Computed values

At the r2SCAN meta-GGA level, monoclinic Cd2 Ir1 Li3 O6 (space group C2/m, No. 12) shows an occupation n_4d per Cd atom of 9.9, a mean energy of the filled cadmium 4d states measured from the Fermi level of -7.76 eV, an occupation n_5d per Ir atom of 6.4, a mean energy of the filled iridium 5d states measured from the Fermi level of -4.41 eV, an occupation n_2p per O atom of 5.1 and a mean energy of the filled oxygen 2p states measured from the Fermi level of -3.59 eV.

According to r²SCAN+SOC, p-type conduction in tetragonal O6 Sr3 Y2 (space group I4/mmm, No. 139) has a thermopower at 300 K for a doping level of 1e+18 cm⁻³ of 573 uV/K, a thermopower at 300 K for a doping level of 1e+19 cm⁻³ of 374 uV/K, a thermopower at 300 K for a doping level of 1e+20 cm⁻³ of 179 uV/K and a thermopower at 300 K for a doping level of 1e+21 cm⁻³ of 67 uV/K.

According to r2SCAN meta-GGA, tetragonal Ga2 Ge1 Ta5 (space group I4/mcm, No. 140) has an imaginary part of the interband dielectric function at 0.5 eV of 71, an imaginary part of the interband dielectric function at 0.75 eV of 40, an imaginary part of the interband dielectric function at 1 eV of 28, an imaginary part of the interband dielectric function at 1.25 eV of 29, an imaginary part of the interband dielectric function at 1.5 eV of 23 and an imaginary part of the interband dielectric function at 2 eV of 22.

At the r2SCAN meta-GGA level, tetragonal Al8 Hf1 (space group I4/mmm, No. 139) shows an unscreened free-electron (Drude) plasma energy of 5.79 eV, a minimum unscreened plasma energy over polarizations of 5.33 eV, a lowest plasmon frequency of 16.36 eV, a Q_LSP (−ε′/ε″) at 633 nm of 0.65, a fraction of incident sunlight absorbed by an opaque specimen of 21 % and a luminous transmittance of a 10 nm thick film of 10 %.

According to r²SCAN+U, orthorhombic Cu2 Er2 O5 (space group Pna21, No. 33) has a maximum sphere-projected spin moment m_s without 4f moments of 0.67 μB, an avg. spin splitting (VBM − 1 eV to VBM) of 0.009 eV, an average spin splitting in the lowest 1 eV of unoccupied states of 0.00 eV and an energy difference E_non-AM − E_AM between the most stable non-altermagnetic and altermagnetic orders of 0.3 meV per magnetic atom.

At the AM05 level, tetragonal Bi2 Mg1 Rb2 Sr1 (space group P-4m2, No. 115) shows a lowest q = 0 optical phonon frequency ν_opt (minus sign if imaginary) of 45.29 cm⁻¹.

At the r²SCAN+U shifted to the HSE06 gap level, 6H-cesium nickel fluoride shows a refractive index n (λ → ∞) of 1.60, a high-frequency dielectric constant of 2.56, an index of refraction at 589 nm of 1.61, a static electronic birefringence of 0.005, a Δn at 589 nm of 0.005 and an Abbe number of 69.

According to r2SCAN meta-GGA, tetragonal Au1 Mg1 Pt2 (space group P4/mmm, No. 123) has an average Bader volume of Mg of 5.1 Å³, an average Bader volume of Pt of 19.6 Å³ and an average Bader volume of Au of 18.9 Å³.

According to HSE06 hybrid DFT, substitutional F on the Te site in orthorhombic ordered Mg0.25Cd0.75Te (space group Amm2, No. 38) (2b site (0.5, 0, 0.12)) has a (+1/-1) thermodynamic transition level above the valence band edge of 1.52 eV and a (+1/-1) thermodynamic transition level below the conduction band edge of 0.40 eV.

At the r²SCAN+rVV10 level, amorphous Ta-Ge-Ti-O (cation ratio Ta:Ge:Ti = 54:26:20) (remark: a learned potential made the glass) shows a clamped-ion relative permittivity of 4.06 and an ε_s of 17.8.

According to r2SCAN meta-GGA, the (0001) hexagonal Hg4 Na1 Pd3 Tl1 surface (space group P6/mmm, No. 191) has a workfunction of 3.5 eV.

According to r²SCAN+D3(BJ), monoclinic Hf2 Pt1 S2 Se4 (space group Cm, No. 8) has a theoretical bandgap of 1.0 eV.